Within r²SCAN, hexagonal MgIr3B2 in P6/mmm is found to have a density of electronic states at εF of 0.17 per eV per atom. rhombohedral Sc4InAl2N7 in R-3m (at 4.5 GPa) was studied in r²SCAN, where its a-axis length equals 3.103 Å, its lattice parameter c equals 53.00 Å, its ρ equals 5.033 g cm⁻³, its average nearest-neighbor distance equals 2.177 Å, its minimum distance from Al to its nearest neighbors equals 2.106 Å and its first-shell Al bond distance (max.) equals 2.126 Å. Within r²SCAN, tetragonal Ca2Ni4RhGe3 in P-4m2 (remark: metallic, and in good metals electrons carry most of the heat) is found to have a bulk modulus divided by modulus of rigidity of 3.02, a longitudinal sound velocity of 5.00 km s⁻¹, a sound velocity vT (shear mode) of 2.40 km s⁻¹, a mean sound velocity vm of 2.70 km s⁻¹, a Debye temperature θD of 319 K and a minimum lattice thermal conductivity of 0.86 W/m·K. The (10-11) face of trigonal LiCa7Mg15GaO24 in P3m1 was studied in r²SCAN, where its surface formation energy equals 1.27 J/m2. Al migration by the vacancy mechanism in BN (zinc-blende, on B's site, paired with a vacancy of B, charge -3) was studied in RPA+ on r2SCAN's orbitals (remark: this method missed its lab check), where its energy barrier for migration in three dimensions equals 3.37 eV. Within r2SCAN+rVV10 and r2SCAN, rhombohedral BiInSe3 in R3m is found to have a valence-band Fröhlich constant of 1.29, a hole polaron binding energy of 25 meV and a mean polar LO phonon energy of 19 meV. Within r²SCAN, tetragonal CaZrPd6 in P4/mmm is found to have a theoretical E_gap of 0.00 eV. orthorhombic CdPa2O6 in Immm was studied in r²SCAN, where its theoretical smallest valence-to-conduction band separation at the same k-point equals 3.00 eV and its theoretical SOC-corrected band gap equals 2.92 eV. A hydrogen monovacancy in triclinic C17H16N2 in P-1 (site 2i at 0.44 0.54 0.37) was studied in r2SCAN+rVV10 with HSE06 band edges, where its ZPL position for electron capture by a center of charge +1 equals 2.52 eV, its lattice reorganization energy λ (e⁻ capture, initial q = +1) equals 0.27 eV, its average phonon energy for electron capture in charge state +1 equals 84 meV, its classical barrier for electron capture by multiphonon emission at a center of charge +1 equals 4.62 eV, its PL peak position for radiative electron capture by the +1 charge state equals 2.24 eV and its spectral width of the emission at room temperature (e⁻ capture, initial q = +1) equals 0.37 eV. monoclinic BaPd2In2 in C2/m was studied in r²SCAN, where its formation energy equals -0.67 eV atom⁻¹. Within r2SCAN+rVV10 with HSE06 band edges, the 2D heterostructure WSe2/PbI2 (remark: this method failed a lab check: barrier for holes) is found to have a valence band offset (PbI2 relative to WSe2) of -1.557 eV. The (100) face of cubic Laves phase SrRh2 (top layer half a layer of Rh, then Sr) was studied in r²SCAN, where its average surface stress (fxx + fyy)/2 (positive in tension) equals 1.7 N/m. Within r²SCAN, monoclinic Ca8ZnGa2 in C2/m is found to have an atomic volume of 31.1 Å3/atom. Within r2SCAN+rVV10, WTe2 in P63/mmc (temperature: 300) is found to have a highest principal lattice thermal conductivity (LTC) at room temperature from an r2SCAN phonon BTE calculation of 26.17 W/m·K, an isotopically pure average lattice thermal conductivity at room temperature (r2SCAN, BTE) of 18.75 W/m·K, a 4-phonon to total scattering rate ratio for heat-carrying modes (phonon BTE, r2SCAN, 300 K) of 3.6 %, a MFP below which phonons contribute 50% of κ_lat at room temperature (r²SCAN, BTE) of 121.2 nm, a lattice thermal conductivity along the a axis at room temperature from the Boltzmann transport equation with r2SCAN of 26.17 W/m·K and a κph(300 K) parallel to b from the Peierls–Boltzmann equation at the r²SCAN level of 26.17 W/m·K. Within r2SCAN+rVV10, the Mössbauer signal from 121Sb nuclei in triclinic Rb3SbH2 in P-1 is found to have a Sb isomer shift δ (vs. InSb) of 0.65 mm/s, an antimony nuclear quadrupole coupling e²Qq of -19.00 mm/s, an electric field gradient Vzz at Sb of 43.3 ×10²¹ V/m² and an EFG asymmetry (Sb) of 0.06. Within PBEsol+DMFT, Ta7Pd in Pm-3 is found to have a largest local d moment surviving at long times in the paramagnet of 0.031 Bohr magnetons, a maximum equal-time d-shell moment of 0.915 Bohr magnetons and a quasi-particle mass in units of the bare band mass of 1.004.